Simulation summary

Y3AlO6 in Cmc21, holes by r2SCAN with spin–orbit coupling => Seebeck coefficient at 900 K and a carrier concentration of 1e+18 cm⁻³ 758 μV K⁻¹, Seebeck coefficient at 900 K and a carrier concentration of 1e+19 cm⁻³ 560 μV K⁻¹, Seebeck coefficient at 900 K and a carrier concentration of 1e+20 cm⁻³ 362 μV K⁻¹, Seebeck coefficient at 900 K and a carrier concentration of 1e+21 cm⁻³ 167 μV K⁻¹
Ba4AsPO in Cmcm, mobile electrons by HSE06 with spin–orbit coupling => Seebeck coefficient at 900 K and a carrier concentration of 1e+18 cm⁻³ -500 μV K⁻¹, Seebeck coefficient at 900 K and a carrier concentration of 1e+19 cm⁻³ -306 μV K⁻¹, Seebeck coefficient at 900 K and a carrier concentration of 1e+20 cm⁻³ -134 μV K⁻¹
BaGeN2 in Cmce, mobile electrons by r2SCAN with spin–orbit coupling => Seebeck coefficient at 900 K and a carrier concentration of 1e+18 cm⁻³ -564 μV K⁻¹, Seebeck coefficient at 900 K and a carrier concentration of 1e+19 cm⁻³ -370 μV K⁻¹, Seebeck coefficient at 900 K and a carrier concentration of 1e+20 cm⁻³ -205 μV K⁻¹, Seebeck coefficient at 900 K and a carrier concentration of 1e+21 cm⁻³ -120 μV K⁻¹
Mg3Nb2O8 in Cmce, mobile electrons by r2SCAN with spin–orbit coupling => Seebeck coefficient at 900 K and a carrier concentration of 1e+18 cm⁻³ -831 μV K⁻¹, Seebeck coefficient at 900 K and a carrier concentration of 1e+19 cm⁻³ -633 μV K⁻¹, Seebeck coefficient at 900 K and a carrier concentration of 1e+20 cm⁻³ -435 μV K⁻¹, Seebeck coefficient at 900 K and a carrier concentration of 1e+21 cm⁻³ -241 μV K⁻¹
Cu2MgSe2 in R-3m, positive charge carriers (holes) by HSE06 with spin–orbit coupling => Seebeck coefficient at 900 K and a carrier concentration of 1e+18 cm⁻³ 739 μV K⁻¹, Seebeck coefficient at 900 K and a carrier concentration of 1e+19 cm⁻³ 542 μV K⁻¹, Seebeck coefficient at 900 K and a carrier concentration of 1e+20 cm⁻³ 348 μV K⁻¹, Seebeck coefficient at 900 K and a carrier concentration of 1e+21 cm⁻³ 168 μV K⁻¹
Pt3Bi2Se2 in I213, mobile electrons by HSE06 with spin–orbit coupling => Seebeck coefficient at 900 K and a carrier concentration of 1e+18 cm⁻³ -11 μV K⁻¹, Seebeck coefficient at 900 K and a carrier concentration of 1e+19 cm⁻³ -11 μV K⁻¹, Seebeck coefficient at 900 K and a carrier concentration of 1e+20 cm⁻³ -10 μV K⁻¹, Seebeck coefficient at 900 K and a carrier concentration of 1e+21 cm⁻³ -5 μV K⁻¹
grumiplucite (Bi2HgS4), positive charge carriers (holes) by r2SCAN with spin–orbit coupling (remark: The undoped crystal's own electrons and holes change the coefficient by 10 μV/K or more up to 10¹⁸ per cm³ at 900 K, and the second set's often at heavier doping and lower temperature too. Those values hang on the gap, and on giving electrons and holes the same relaxation time. r2SCAN usually makes a gap too narrow. HSE06 gives these bands a gap of 1.35 eV) => Seebeck coefficient at 900 K and a carrier concentration of 1e+18 cm⁻³ 582 μV K⁻¹, Seebeck coefficient at 900 K and a carrier concentration of 1e+19 cm⁻³ 537 μV K⁻¹, Seebeck coefficient at 900 K and a carrier concentration of 1e+20 cm⁻³ 347 μV K⁻¹, Seebeck coefficient at 900 K and a carrier concentration of 1e+21 cm⁻³ 184 μV K⁻¹
CdSnAsP in R3m, positive charge carriers (holes) by r2SCAN with spin–orbit coupling (remark: The undoped crystal's own electrons and holes change the coefficient by 10 μV/K or more up to 10²⁰ per cm³ at 300 K, up to 10²⁰ at 600 K and up to 10²⁰ at 900 K, and the second set's often at heavier doping and lower temperature too. Those values, of which some even have their sign reversed, hang on the overlap, and on giving electrons and holes the same relaxation time. r2SCAN can close a real gap. HSE06 gives these bands a gap of 0.05 eV) => Seebeck coefficient at 900 K and a carrier concentration of 1e+18 cm⁻³ -51 μV K⁻¹, Seebeck coefficient at 900 K and a carrier concentration of 1e+19 cm⁻³ -45 μV K⁻¹, Seebeck coefficient at 900 K and a carrier concentration of 1e+20 cm⁻³ 21 μV K⁻¹, Seebeck coefficient at 900 K and a carrier concentration of 1e+21 cm⁻³ 90 μV K⁻¹
Na2PdH2 in I4/mmm, holes by HSE06 with spin–orbit coupling => Seebeck coefficient at 900 K and a carrier concentration of 1e+18 cm⁻³ -59 μV K⁻¹, Seebeck coefficient at 900 K and a carrier concentration of 1e+19 cm⁻³ -59 μV K⁻¹, Seebeck coefficient at 900 K and a carrier concentration of 1e+20 cm⁻³ -50 μV K⁻¹, Seebeck coefficient at 900 K and a carrier concentration of 1e+21 cm⁻³ 34 μV K⁻¹
In2S3 in R-3c, holes by r2SCAN with spin–orbit coupling (remark: The undoped crystal's own electrons and holes change the coefficient by 10 μV/K or more up to 10¹⁸ per cm³ at 900 K, and the second set's often at heavier doping and lower temperature too. Those values hang on the gap, and on giving electrons and holes the same relaxation time. r2SCAN usually makes a gap too narrow. HSE06 gives these bands a gap of 1.40 eV) => Seebeck coefficient at 900 K and a carrier concentration of 1e+18 cm⁻³ 575 μV K⁻¹, Seebeck coefficient at 900 K and a carrier concentration of 1e+19 cm⁻³ 599 μV K⁻¹, Seebeck coefficient at 900 K and a carrier concentration of 1e+20 cm⁻³ 404 μV K⁻¹, Seebeck coefficient at 900 K and a carrier concentration of 1e+21 cm⁻³ 216 μV K⁻¹
cubic double perovskite BaBiO3, positive charge carriers (holes) by r2SCAN with spin–orbit coupling (remark: The undoped crystal's own electrons and holes change the coefficient by 10 μV/K or more up to 10²⁰ per cm³ at 300 K, up to 10²¹ at 600 K and up to 10²¹ at 900 K, and the second set's often at heavier doping and lower temperature too. Those values, of which some even have their sign reversed, hang on the overlap, and on giving electrons and holes the same relaxation time. r2SCAN can close a real gap. HSE06 gives these bands a gap of 0.26 eV) => Seebeck coefficient at 900 K and a carrier concentration of 1e+18 cm⁻³ -7 μV K⁻¹, Seebeck coefficient at 900 K and a carrier concentration of 1e+19 cm⁻³ -4 μV K⁻¹, Seebeck coefficient at 900 K and a carrier concentration of 1e+20 cm⁻³ 22 μV K⁻¹, Seebeck coefficient at 900 K and a carrier concentration of 1e+21 cm⁻³ 96 μV K⁻¹
CdZnSeS in P3m1, positive charge carriers (holes) by r2SCAN with spin–orbit coupling (remark: The undoped crystal's own electrons and holes change the coefficient by 10 μV/K or more up to 10¹⁸ per cm³ at 900 K, and the second set's often at heavier doping and lower temperature too. Those values hang on the gap, and on giving electrons and holes the same relaxation time. r2SCAN usually makes a gap too narrow. HSE06 gives these bands a gap of 1.53 eV) => Seebeck coefficient at 900 K and a carrier concentration of 1e+18 cm⁻³ 639 μV K⁻¹, Seebeck coefficient at 900 K and a carrier concentration of 1e+19 cm⁻³ 460 μV K⁻¹, Seebeck coefficient at 900 K and a carrier concentration of 1e+20 cm⁻³ 273 μV K⁻¹, Seebeck coefficient at 900 K and a carrier concentration of 1e+21 cm⁻³ 127 μV K⁻¹
KSe3 in C2, holes by HSE06 with spin–orbit coupling => Seebeck coefficient at 900 K and a carrier concentration of 1e+18 cm⁻³ 614 μV K⁻¹, Seebeck coefficient at 900 K and a carrier concentration of 1e+19 cm⁻³ 448 μV K⁻¹, Seebeck coefficient at 900 K and a carrier concentration of 1e+20 cm⁻³ 258 μV K⁻¹, Seebeck coefficient at 900 K and a carrier concentration of 1e+21 cm⁻³ 105 μV K⁻¹
Na4BeAlSi4O12Cl in I-4, positive charge carriers (holes) by r2SCAN with spin–orbit coupling (remark: The holes are so heavy that they may hop rather than move in bands, which the calculation assumes) => Seebeck coefficient at 900 K and a carrier concentration of 1e+18 cm⁻³ 836 μV K⁻¹, Seebeck coefficient at 900 K and a carrier concentration of 1e+19 cm⁻³ 638 μV K⁻¹, Seebeck coefficient at 900 K and a carrier concentration of 1e+20 cm⁻³ 439 μV K⁻¹, Seebeck coefficient at 900 K and a carrier concentration of 1e+21 cm⁻³ 238 μV K⁻¹
Al2SeS2 in I41md, electrons by HSE06 with spin–orbit coupling => Seebeck coefficient at 900 K and a carrier concentration of 1e+18 cm⁻³ -519 μV K⁻¹, Seebeck coefficient at 900 K and a carrier concentration of 1e+19 cm⁻³ -323 μV K⁻¹, Seebeck coefficient at 900 K and a carrier concentration of 1e+20 cm⁻³ -150 μV K⁻¹
Ca2MgBi2 in Cmc21, mobile electrons by r2SCAN with spin–orbit coupling (remark: The undoped crystal's own electrons and holes change the coefficient by 10 μV/K or more up to 10¹⁸ per cm³ at 300 K, up to 10¹⁹ at 600 K and up to 10¹⁹ at 900 K, and the second set's often at heavier doping and lower temperature too. Those values hang on the gap, and on giving electrons and holes the same relaxation time. r2SCAN usually makes a gap too narrow. HSE06 gives these bands a gap of 0.20 eV) => Seebeck coefficient at 900 K and a carrier concentration of 1e+18 cm⁻³ -31 μV K⁻¹, Seebeck coefficient at 900 K and a carrier concentration of 1e+19 cm⁻³ -117 μV K⁻¹, Seebeck coefficient at 900 K and a carrier concentration of 1e+20 cm⁻³ -154 μV K⁻¹
MoS2 in P63/mmc, mobile electrons by HSE06 with spin–orbit coupling => Seebeck coefficient at 900 K and a carrier concentration of 1e+18 cm⁻³ -723 μV K⁻¹, Seebeck coefficient at 900 K and a carrier concentration of 1e+19 cm⁻³ -525 μV K⁻¹, Seebeck coefficient at 900 K and a carrier concentration of 1e+20 cm⁻³ -329 μV K⁻¹, Seebeck coefficient at 900 K and a carrier concentration of 1e+21 cm⁻³ -153 μV K⁻¹
BiAsS3 in Pnma, positive charge carriers (holes) by r2SCAN with spin–orbit coupling (remark: The undoped crystal's own electrons and holes change the coefficient by 10 μV/K or more up to 10¹⁹ per cm³ at 900 K, and the second set's often at heavier doping and lower temperature too. Those values hang on the gap, and on giving electrons and holes the same relaxation time. r2SCAN usually makes a gap too narrow. HSE06 gives these bands a gap of 1.29 eV) => Seebeck coefficient at 900 K and a carrier concentration of 1e+19 cm⁻³ 525 μV K⁻¹, Seebeck coefficient at 900 K and a carrier concentration of 1e+20 cm⁻³ 352 μV K⁻¹, Seebeck coefficient at 900 K and a carrier concentration of 1e+21 cm⁻³ 160 μV K⁻¹
stibioclaudetite (SbAsO3) in P21/c, mobile electrons by r2SCAN with spin–orbit coupling => Seebeck coefficient at 900 K and a carrier concentration of 1e+18 cm⁻³ -721 μV K⁻¹, Seebeck coefficient at 900 K and a carrier concentration of 1e+19 cm⁻³ -523 μV K⁻¹, Seebeck coefficient at 900 K and a carrier concentration of 1e+20 cm⁻³ -326 μV K⁻¹, Seebeck coefficient at 900 K and a carrier concentration of 1e+21 cm⁻³ -145 μV K⁻¹
Ba3Hf2S7 in I4/mmm, mobile electrons by r2SCAN with spin–orbit coupling (remark: The undoped crystal's own electrons and holes change the coefficient by 10 μV/K or more up to 10¹⁸ per cm³ at 900 K, and the second set's often at heavier doping and lower temperature too. Those values hang on the gap, and on giving electrons and holes the same relaxation time. r2SCAN usually makes a gap too narrow. HSE06 gives these bands a gap of 1.49 eV) => Seebeck coefficient at 900 K and a carrier concentration of 1e+18 cm⁻³ -532 μV K⁻¹, Seebeck coefficient at 900 K and a carrier concentration of 1e+19 cm⁻³ -355 μV K⁻¹, Seebeck coefficient at 900 K and a carrier concentration of 1e+20 cm⁻³ -166 μV K⁻¹
PbSnTe2 in P4/mmm, mobile electrons by HSE06 with spin–orbit coupling => Seebeck coefficient at 900 K and a carrier concentration of 1e+18 cm⁻³ 19 μV K⁻¹, Seebeck coefficient at 900 K and a carrier concentration of 1e+19 cm⁻³ -13 μV K⁻¹, Seebeck coefficient at 900 K and a carrier concentration of 1e+20 cm⁻³ -108 μV K⁻¹
SrAl2Sb2 in R-3m, positive charge carriers (holes) by r2SCAN with spin–orbit coupling (remark: The undoped crystal's own electrons and holes change the coefficient by 10 μV/K or more up to 10¹⁸ per cm³ at 300 K, up to 10¹⁹ at 600 K and up to 10¹⁹ at 900 K, and the second set's often at heavier doping and lower temperature too. Those values, of which some even have their sign reversed, hang on the gap, and on giving electrons and holes the same relaxation time. r2SCAN usually makes a gap too narrow. HSE06 gives these bands a gap of 0.29 eV) => Seebeck coefficient at 900 K and a carrier concentration of 1e+18 cm⁻³ -48 μV K⁻¹, Seebeck coefficient at 900 K and a carrier concentration of 1e+20 cm⁻³ 97 μV K⁻¹
Cu3POSe3 in Cm, mobile electrons by r2SCAN with spin–orbit coupling (remark: The undoped crystal's own electrons and holes change the coefficient by 10 μV/K or more up to 10¹⁸ per cm³ at 600 K and up to 10¹⁹ at 900 K, and the second set's often at heavier doping and lower temperature too. Those values hang on the gap, and on giving electrons and holes the same relaxation time. r2SCAN usually makes a gap too narrow. HSE06 gives these bands a gap of 1.28 eV) => Seebeck coefficient at 900 K and a carrier concentration of 1e+18 cm⁻³ -223 μV K⁻¹, Seebeck coefficient at 900 K and a carrier concentration of 1e+19 cm⁻³ -343 μV K⁻¹, Seebeck coefficient at 900 K and a carrier concentration of 1e+20 cm⁻³ -214 μV K⁻¹, Seebeck coefficient at 900 K and a carrier concentration of 1e+21 cm⁻³ -99 μV K⁻¹
Se2O5 in P21/c, positive charge carriers (holes) by r2SCAN with spin–orbit coupling => Seebeck coefficient at 900 K and a carrier concentration of 1e+18 cm⁻³ 786 μV K⁻¹, Seebeck coefficient at 900 K and a carrier concentration of 1e+19 cm⁻³ 588 μV K⁻¹, Seebeck coefficient at 900 K and a carrier concentration of 1e+20 cm⁻³ 390 μV K⁻¹, Seebeck coefficient at 900 K and a carrier concentration of 1e+21 cm⁻³ 197 μV K⁻¹
BaTiN2 in P4/nmm, mobile electrons by r2SCAN with spin–orbit coupling (remark: The undoped crystal's own electrons and holes change the coefficient by 10 μV/K or more up to 10¹⁸ per cm³ at 900 K, and the second set's often at heavier doping and lower temperature too. Those values hang on the gap, and on giving electrons and holes the same relaxation time. r2SCAN usually makes a gap too narrow. HSE06 gives these bands a gap of 1.74 eV) => Seebeck coefficient at 900 K and a carrier concentration of 1e+18 cm⁻³ -455 μV K⁻¹, Seebeck coefficient at 900 K and a carrier concentration of 1e+19 cm⁻³ -356 μV K⁻¹, Seebeck coefficient at 900 K and a carrier concentration of 1e+20 cm⁻³ -162 μV K⁻¹
HfZr2Pd4Sb4 in I-42m, mobile electrons by r2SCAN with spin–orbit coupling (remark: The undoped crystal's own electrons and holes change the coefficient by 10 μV/K or more up to 10¹⁸ per cm³ at 600 K and up to 10¹⁹ at 900 K, and the second set's often at heavier doping and lower temperature too. Those values hang on the gap, and on giving electrons and holes the same relaxation time. HSE06 gives these bands a gap of 0.77 eV) => Seebeck coefficient at 900 K and a carrier concentration of 1e+18 cm⁻³ -145 μV K⁻¹, Seebeck coefficient at 900 K and a carrier concentration of 1e+19 cm⁻³ -421 μV K⁻¹, Seebeck coefficient at 900 K and a carrier concentration of 1e+20 cm⁻³ -302 μV K⁻¹, Seebeck coefficient at 900 K and a carrier concentration of 1e+21 cm⁻³ -138 μV K⁻¹
BaCaGeO4 in P21/m, mobile electrons by r2SCAN with spin–orbit coupling => Seebeck coefficient at 900 K and a carrier concentration of 1e+18 cm⁻³ -542 μV K⁻¹, Seebeck coefficient at 900 K and a carrier concentration of 1e+19 cm⁻³ -345 μV K⁻¹, Seebeck coefficient at 900 K and a carrier concentration of 1e+20 cm⁻³ -162 μV K⁻¹
pyrargyrite (Ag3SbS3) in R3c, positive charge carriers (holes) by r2SCAN with spin–orbit coupling => Seebeck coefficient at 900 K and a carrier concentration of 1e+18 cm⁻³ 553 μV K⁻¹, Seebeck coefficient at 900 K and a carrier concentration of 1e+19 cm⁻³ 365 μV K⁻¹, Seebeck coefficient at 900 K and a carrier concentration of 1e+20 cm⁻³ 180 μV K⁻¹, Seebeck coefficient at 900 K and a carrier concentration of 1e+21 cm⁻³ 48 μV K⁻¹
Cd2Sn2AsP3 in C2, holes by r2SCAN with spin–orbit coupling (remark: The undoped crystal's own electrons and holes change the coefficient by 10 μV/K or more up to 10¹⁸ per cm³ at 900 K, and the second set's often at heavier doping and lower temperature too. Those values hang on the gap, and on giving electrons and holes the same relaxation time. r2SCAN usually makes a gap too narrow. HSE06 gives these bands a gap of 0.99 eV) => Seebeck coefficient at 900 K and a carrier concentration of 1e+18 cm⁻³ 261 μV K⁻¹, Seebeck coefficient at 900 K and a carrier concentration of 1e+19 cm⁻³ 461 μV K⁻¹, Seebeck coefficient at 900 K and a carrier concentration of 1e+20 cm⁻³ 280 μV K⁻¹, Seebeck coefficient at 900 K and a carrier concentration of 1e+21 cm⁻³ 123 μV K⁻¹
Rb2AgTaS4 in Fddd, mobile electrons by r2SCAN with spin–orbit coupling => Seebeck coefficient at 900 K and a carrier concentration of 1e+18 cm⁻³ -788 μV K⁻¹, Seebeck coefficient at 900 K and a carrier concentration of 1e+19 cm⁻³ -589 μV K⁻¹, Seebeck coefficient at 900 K and a carrier concentration of 1e+20 cm⁻³ -391 μV K⁻¹, Seebeck coefficient at 900 K and a carrier concentration of 1e+21 cm⁻³ -192 μV K⁻¹
InGaF6 in R-3, electrons by r2SCAN with spin–orbit coupling => Seebeck coefficient at 900 K and a carrier concentration of 1e+18 cm⁻³ -551 μV K⁻¹, Seebeck coefficient at 900 K and a carrier concentration of 1e+19 cm⁻³ -354 μV K⁻¹, Seebeck coefficient at 900 K and a carrier concentration of 1e+20 cm⁻³ -169 μV K⁻¹
CdGeN2 in I-42d, holes by HSE06 with spin–orbit coupling => Seebeck coefficient at 900 K and a carrier concentration of 1e+19 cm⁻³ 640 μV K⁻¹, Seebeck coefficient at 900 K and a carrier concentration of 1e+21 cm⁻³ 247 μV K⁻¹